Computed values

monoclinic Cu₂ZnB₂O₆ (P2₁/c); DFT-HSE06; calculated smallest valence-to-conduction band separation at the same k-point: 4.01 eV
K$_{3}$LaAc$_{2}$S$_{6}$ (No. 12); r2SCAN+rVV10; calculated smallest valence-to-conduction band separation at the same k-point: 3.19 eV; calculated band gap including spin-orbit coupling: 3.03 eV
CdI2-type tin(IV) selenide; r2SCAN+D4; calculated smallest valence-to-conduction band separation at the same k-point: 1.46 eV [lab value: smallest direct gap = 1.97 eV (CdI2 type, single crystal, 77 K, allowed direct transitions, optical absorption edge)]
AlRhO$_{3}$ (No. 12); DFT-HSE06; calculated smallest valence-to-conduction band separation at the same k-point: 3.41 eV
L21 Fe$_{2}$NbAl; DFT-HSE06; calculated smallest valence-to-conduction band separation at the same k-point: 1.18 eV; calculated band gap including spin-orbit coupling: 1.13 eV
Li3Y3USe8 (R-3m); DFT-HSE06; calculated smallest valence-to-conduction band separation at the same k-point: 2.28 eV
zinc phosphorus trisulfide (Zn$_{2}$P$_{2}$S$_{6}$) (No. 15); DFT-HSE06; calculated smallest valence-to-conduction band separation at the same k-point: 3.74 eV
C$_{5}$H$_{3}$CdN$_{5}$O$_{2}$ (No. 14); r2SCAN+rVV10; calculated smallest valence-to-conduction band separation at the same k-point: 2.57 eV